Calculated properties

With DFT (r2SCAN), we obtain for FeIr7 (space group No. 225) (remark: metallic, and in good metals electrons carry most of the heat) a B/G of 1.64, a speed of longitudinal sound waves of 5.49 km/s, a shear sound velocity of 3.19 km/s, a mean sound velocity vm of 3.54 km/s, a characteristic Debye temperature Θ of 436 K and a minimal lattice thermal conductivity (k_min) of 1.1 W/(m K). With DFT (r2SCAN), we obtain for Cd2Ge3O8 (space group No. 12) a B/G of 2.96, a speed of longitudinal sound waves of 6.11 km/s, a shear sound velocity of 2.95 km/s, a mean sound velocity vm of 3.31 km/s, a characteristic Debye temperature Θ of 439 K and a minimal lattice thermal conductivity (k_min) of 1.3 W/(m K). With DFT (r2SCAN), we obtain for WPd6Pt2 (space group No. 12) (remark: metallic, and in good metals electrons carry most of the heat) a B/G of 2.71, a speed of longitudinal sound waves of 4.71 km/s, a shear sound velocity of 2.34 km/s, a mean sound velocity vm of 2.63 km/s, a characteristic Debye temperature Θ of 317 K and a minimal lattice thermal conductivity (k_min) of 0.86 W/(m K). Calculations on Sc4Te3Se (space group Cmmm) with DFT (r2SCAN) (remark: metallic, and in good metals electrons carry most of the heat) yield a B/G of 2.14, a speed of longitudinal sound waves of 4.58 km/s, a shear sound velocity of 2.45 km/s, a mean sound velocity vm of 2.74 km/s, a characteristic Debye temperature Θ of 282 K and a minimal lattice thermal conductivity (k_min) of 0.63 W/(m K). With DFT (r2SCAN), we obtain for TaPt12Al3 (space group P4/mmm) (remark: metallic, and in good metals electrons carry most of the heat) a B/G of 2.50, a speed of longitudinal sound waves of 4.62 km/s, a shear sound velocity of 2.36 km/s, a mean sound velocity vm of 2.64 km/s, a characteristic Debye temperature Θ of 319 K and a minimal lattice thermal conductivity (k_min) of 0.86 W/(m K). With DFT (r2SCAN), we obtain for Pd7B3 (space group P63mc) (remark: metallic, and in good metals electrons carry most of the heat) a B/G of 3.36, a speed of longitudinal sound waves of 5.01 km/s, a shear sound velocity of 2.31 km/s, a mean sound velocity vm of 2.61 km/s, a characteristic Debye temperature Θ of 336 K and a minimal lattice thermal conductivity (k_min) of 1.0 W/(m K). With r2SCAN+rVV10, we obtain for AuPS2 (space group Pm) a B/G of 1.83, a speed of longitudinal sound waves of 3.15 km/s, a shear sound velocity of 1.77 km/s, a mean sound velocity vm of 1.97 km/s, a characteristic Debye temperature Θ of 209 K and a minimal lattice thermal conductivity (k_min) of 0.47 W/(m K). Calculations on Pd8Cu3 (space group C2/m) with DFT (r2SCAN) (remark: metallic, and in good metals electrons carry most of the heat) yield a B/G of 3.54, a speed of longitudinal sound waves of 4.68 km/s, a shear sound velocity of 2.12 km/s, a mean sound velocity vm of 2.39 km/s, a characteristic Debye temperature Θ of 295 K and a minimal lattice thermal conductivity (k_min) of 0.85 W/(m K). With DFT (r2SCAN), we obtain for Co5Zn (space group C2/m) (remark: metallic, and in good metals electrons carry most of the heat) a B/G of 2.51, a speed of longitudinal sound waves of 5.70 km/s, a shear sound velocity of 2.91 km/s, a mean sound velocity vm of 3.26 km/s, a characteristic Debye temperature Θ of 434 K and a minimal lattice thermal conductivity (k_min) of 1.3 W/(m K). Calculations on Mn2FeCo2IrAl2 (space group P-4m2) with DFT (r2SCAN) (remark: metallic, and in good metals electrons carry most of the heat) yield a B/G of 1.55, a speed of longitudinal sound waves of 5.82 km/s, a shear sound velocity of 3.42 km/s, a mean sound velocity vm of 3.79 km/s, a characteristic Debye temperature Θ of 488 K and a minimal lattice thermal conductivity (k_min) of 1.3 W/(m K). Calculations on BaPdSn2Si (space group No. 107) with DFT (r2SCAN) (remark: metallic, and in good metals electrons carry most of the heat) yield a B/G of 1.90, a speed of longitudinal sound waves of 4.13 km/s, a shear sound velocity of 2.30 km/s, a mean sound velocity vm of 2.56 km/s, a characteristic Debye temperature Θ of 262 K and a minimal lattice thermal conductivity (k_min) of 0.57 W/(m K). With DFT (r2SCAN), we obtain for La2Rh4ZnGe3 (space group No. 115) (remark: metallic, and in good metals electrons carry most of the heat) a B/G of 3.98, a speed of longitudinal sound waves of 4.57 km/s, a shear sound velocity of 1.98 km/s, a mean sound velocity vm of 2.24 km/s, a characteristic Debye temperature Θ of 252 K and a minimal lattice thermal conductivity (k_min) of 0.68 W/(m K). Calculations on Sc2PtAl (space group No. 123) with DFT (r2SCAN) (remark: metallic, and in good metals electrons carry most of the heat) yield a B/G of 2.13, a speed of longitudinal sound waves of 5.02 km/s, a shear sound velocity of 2.70 km/s, a mean sound velocity vm of 3.01 km/s, a characteristic Debye temperature Θ of 339 K and a minimal lattice thermal conductivity (k_min) of 0.83 W/(m K). Calculations on NiAu2F8 (space group No. 5) with r2SCAN+U+rVV10 yield a B/G of 2.63, a speed of longitudinal sound waves of 3.08 km/s, a shear sound velocity of 1.55 km/s, a mean sound velocity vm of 1.73 km/s, a characteristic Debye temperature Θ of 215 K and a minimal lattice thermal conductivity (k_min) of 0.60 W/(m K).